Computed values

trifluorosulfonium tetrafluoroborate (space group R3) by a learned potential, harmonic, on a structure that the potential relaxed and DFT didn't → lowest optical phonon at Γ (negative if imaginary) by a learned potential 63 cm⁻¹, highest phonon at Γ without the LO shift by a learned potential 1182 cm⁻¹, lowest phonon among the waves that double the cell (negative if imaginary) by a learned potential 15 cm⁻¹, most imaginary phonon (negative, or 0 if there is none) by a learned potential 0 cm⁻¹, top of the phonon spectrum by a learned potential 1238 cm⁻¹, mean phonon frequency by a learned potential 436 cm⁻¹
CaC2As2 (space group Pm) by PET-MAD, harmonic, on a structure that the potential relaxed and DFT didn't → lowest optical phonon at Γ (negative if imaginary) by a learned potential 6 cm⁻¹, highest phonon at Γ without the LO shift by a learned potential 1470 cm⁻¹, lowest phonon among the waves that double the cell (negative if imaginary) by a learned potential -8 cm⁻¹, top of the phonon spectrum by a learned potential 1501 cm⁻¹
KPN2 (space group I-42d) by a learned potential, harmonic, on a structure that the potential relaxed and DFT didn't → lowest optical phonon at Γ (negative if imaginary) by a learned potential 108 cm⁻¹, highest phonon at Γ without the LO shift by a learned potential 1220 cm⁻¹, lowest phonon among the waves that double the cell (negative if imaginary) by a learned potential 55 cm⁻¹, most imaginary phonon (negative, or 0 if there is none) by a learned potential 0 cm⁻¹, top of the phonon spectrum by a learned potential 1271 cm⁻¹, mean phonon frequency by a learned potential 491 cm⁻¹
barium strontium tin sulfide BaSr3SnS5 (space group P1) by a learned potential, harmonic, on a structure that the potential relaxed and DFT didn't → lowest optical phonon at Γ (negative if imaginary) by a learned potential 49 cm⁻¹, highest phonon at Γ without the LO shift by a learned potential 241 cm⁻¹, lowest phonon among the waves that double the cell (negative if imaginary) by a learned potential 39 cm⁻¹, most imaginary phonon (negative, or 0 if there is none) by a learned potential 0 cm⁻¹, top of the phonon spectrum by a learned potential 302 cm⁻¹, mean phonon frequency by a learned potential 152 cm⁻¹